Simulation summary

Compound	Symmetry	System	Method	Result
TlCrMo2O8	Pnma, #62	-	r2SCAN+U	phonon contribution to the entropy (T = 50 K) 42 J/(mol K); phonon contribution to the entropy (T = 100 K) 101 J/(mol K); phonon contribution to the entropy (T = 200 K) 206 J/(mol K); phonon contribution to the entropy (T = 298 K) 289 J/(mol K); phonon contribution to the entropy (T = 600 K) 464 J/(mol K); phonon contribution to the entropy (T = 1000 K) 608 J/(mol K)
LaAuO	P4/nmm, #129	-	r²SCAN	molar heat capacity at constant volume at 50 K 31.5 J/(mol K); molar heat capacity at constant volume at 100 K 46.8 J/(mol K); molar heat capacity at constant volume at 200 K 61.8 J/(mol K); molar heat capacity at constant volume at 298 K 67.8 J/(mol K); molar heat capacity at constant volume at 600 K 72.9 J/(mol K); molar heat capacity at constant volume at 1000 K 74.1 J/(mol K)
Sc2Ni3Zn2	R-3m, #166	-	r²SCAN	energy above the ground-state hull 91 meV/atom; atomisation energy per atom 3.93 eV per atom; electronic DOS g(E_F) 0.49 per eV per atom; γ_band 8.12 mJ/(mol K²); density ρ 6.42 g cm⁻³
Fe3V(PO4)6	R3, #146	-	r2SCAN+U	energy above the ground-state hull 130 meV/atom; electronic DOS g(E_F) 0.27 per eV per atom; γ_band 22.1 mJ/(mol K²); density ρ 2.95 g cm⁻³
Mg2MnN3	P-1, #2	-3% [001] uniaxial strain, lateral dimensions fixed	PBEsol+DMFT	electronic specific heat coefficient C_el/T 15.066 mJ/(mol K²)
TaRh3Zn2	Cmmm, #65	-	r²SCAN	energy above the ground-state hull 7 meV/atom; atomisation energy per atom 5.17 eV per atom; electronic DOS g(E_F) 0.29 per eV per atom; γ_band 4.14 mJ/(mol K²); density ρ 12.11 g cm⁻³; formation energy per atom including spin-orbit coupling -0.636 eV per atom
Sr2PtAlO6	P-1, #2	-	r²SCAN	energy above the ground-state hull 6 meV/atom; atomisation energy per atom 5.32 eV per atom; electronic DOS g(E_F) 0.49 per eV per atom; γ_band 11.7 mJ/(mol K²); density ρ 7.11 g cm⁻³; formation energy per atom including spin-orbit coupling -2.355 eV per atom
La6VN	P21/m, #11	-	PET-OMat, harmonic, on a structure that the potential relaxed and DFT didn't	upper edge divided by lower edge of the lowest-frequency gap in the phonon spectrum computed with a machine-learning force field (1 without a gap) 1.02; zero-point energy from a machine-learned potential 26.3 meV/atom; vibrational entropy at 298 K by a learned potential 368.0 J/(mol K)
Sr3Ag2Sn4	C2/m, #12	-	r²SCAN	energy above the ground-state hull 19 meV/atom; atomisation energy per atom 3.25 eV per atom; electronic DOS g(E_F) 0.39 per eV per atom; γ_band 8.19 mJ/(mol K²); density ρ 6.03 g cm⁻³; formation energy per atom including spin-orbit coupling -0.569 eV per atom
NiAuPd3Al	P-6m2	-	PBEsol+DMFT	electronic specific heat coefficient C_el/T 6.954 mJ/(mol K²)
Co3Ge2	R-3m, #166	-	PBEsol+DMFT	electronic specific heat coefficient C_el/T 25.700 mJ/(mol K²)
Pd4PtZn3	Pmmm, #47	-	r²SCAN	energy above the ground-state hull 53 meV/atom; atomisation energy per atom 3.78 eV per atom; electronic DOS g(E_F) 0.30 per eV per atom; γ_band 5.76 mJ/(mol K²); density ρ 11.8 g cm⁻³; formation energy per atom including spin-orbit coupling -0.457 eV per atom
CuAl5Se8	P-42m	-	r²SCAN	phonon contribution to the entropy (T = 50 K) 53 J/(mol K); phonon contribution to the entropy (T = 100 K) 154 J/(mol K); phonon contribution to the entropy (T = 200 K) 322 J/(mol K); phonon contribution to the entropy (T = 298 K) 442 J/(mol K); phonon contribution to the entropy (T = 600 K) 673 J/(mol K); phonon contribution to the entropy (T = 1000 K) 850 J/(mol K)
Ca2Pd6As3	P-62m, #189	-	r²SCAN	energy above the ground-state hull 0.0 meV/atom; atomisation energy per atom 4.16 eV per atom; electronic DOS g(E_F) 0.24 per eV per atom; γ_band 6.2 mJ/(mol K²); density ρ 7.70 g cm⁻³
KCu4F8	C2/m, #12	-	r²SCAN	energy above the ground-state hull 92 meV/atom; atomisation energy per atom 3.69 eV per atom; electronic DOS g(E_F) 0.97 per eV per atom; γ_band 29.8 mJ/(mol K²); density ρ 3.43 g cm⁻³
ordered CaAuIn1.5Al0.5	Cm, #8	-	r²SCAN	energy above the ground-state hull 18 meV/atom; atomisation energy per atom 3.36 eV per atom; electronic DOS g(E_F) 0.28 per eV per atom; γ_band 2.68 mJ/(mol K²); density ρ 7.75 g cm⁻³; formation energy per atom including spin-orbit coupling -0.650 eV per atom